Simulation summary

Compound	Symmetry	observed	Theory	Remark	Result
SrGa6	P4/mmm	-	DFT (r2SCAN)	-	crystal density 5.11 g/cm³; atomization energy per atom 2.74 eV per atom; DOS(EF) 0.449 per eV per atom
Cu2Be2GeO5	#1	-	DFT (r2SCAN)	-	crystal density 5.28 g/cm³; signed distance to the hull of all other phases (positive above) 109 meV/atom; atomization energy per atom 5.14 eV per atom
Sc6Hf4C8Bi	#166	-	DFT (r2SCAN)	-	crystal density 7.54 g/cm³; signed distance to the hull of all other phases (positive above) 38 meV/atom; atomization energy per atom 6.76 eV per atom; DOS(EF) 0.24 per eV per atom
GeHgSeTe	P-6m2	-	r2SCAN+rVV10	-	crystal density 5.823 g/cm³; mean nearest-neighbour distance 2.741 angstrom; cell parameter a 4.666 angstrom; unit-cell edge length c 14.52 angstrom; mean distance d_avg of the 4 nearest atoms from the Ge site 2.801 angstrom
Zn3AlCrN4	#1	-	DFT (r2SCAN)	-	crystal density 5.24 g/cm³; signed distance to the hull of all other phases (positive above) 75 meV/atom; atomization energy per atom 3.92 eV per atom; DOS(EF) 0.06 per eV per atom
ZnO-Ga2O3 glass (molar ratio 72.6:27.4)	-	-	r2SCAN+rVV10	a learned potential made the glass	mass per unit volume 5.309 g/cm³; Young's modulus of elasticity 94.903 GPa; mean cation coordination number 4.299; bond length averaged over all bonds 1.935 angstrom; formation energy per atom (E_form) -1.773 eV per atom
ZrTi3As2	I4mm	-	DFT (r2SCAN)	-	crystal density 6.29 g/cm³; signed distance to the hull of all other phases (positive above) 19 meV/atom; DOS(EF) 0.51 per eV per atom
TcPdO4	#14	-	DFT (r2SCAN)	-	crystal density 6.811 g/cm³; mean nearest-neighbour distance 1.919 angstrom; cell parameter a 5.565 angstrom; cell parameter along the b axis 4.545 angstrom; unit-cell edge length c 5.605 angstrom; lattice angle β of the conventional cell 112.6 degrees
Tl2Te (dithallium telluride)	#194	Tl2Te (C2/c): cohesive energy 2.22 eV per atom (heats of formation)	r2SCAN+rVV10	-	crystal density 8.39 g/cm³; signed distance to the hull of all other phases (positive above) 37 meV/atom; atomization energy per atom 2.71 eV per atom; DOS(EF) 0.05 per eV per atom
CsRbAu2	#166	-	DFT (r2SCAN)	-	crystal density 5.65 g/cm³; atomization energy per atom 2.34 eV per atom
MgAg2	#139	-	DFT (r2SCAN)	-	crystal density 7.52 g/cm³
BiMgVO5	#14	density 5.455 g/cm³ (powder, calculated from X-ray cell, X-ray diffraction)	r2SCAN+U	-	crystal density 5.43 g/cm³; signed distance to the hull of all other phases (positive above) -19 meV/atom
Al2O3-La2O3-SrO glass (molar ratio 59.1:22.7:18.2)	-	-	r2SCAN+rVV10	a learned potential made the glass	volumetric mass density 4.19 g/cm³
Ti5Ge	#11	-	DFT (r2SCAN)	-	crystal density 5.21 g/cm³; signed distance to the hull of all other phases (positive above) 54 meV/atom; atomization energy per atom 4.83 eV per atom; DOS(EF) 0.72 per eV per atom
TiNBr (titanium nitride bromide)	#129	-	DFT (r2SCAN)	-	crystal density 3.64 g/cm³; signed distance to the hull of all other phases (positive above) 39 meV/atom; atomization energy per atom 5.18 eV per atom
BaCaZn2Ge2	#164	-	DFT (r2SCAN)	-	crystal density 5.150 g/cm³; mean nearest-neighbour distance 2.786 angstrom; cell parameter a 4.349 angstrom; unit-cell edge length c 8.925 angstrom; mean distance d_avg of the 3 nearest atoms from the Ge site 2.513 angstrom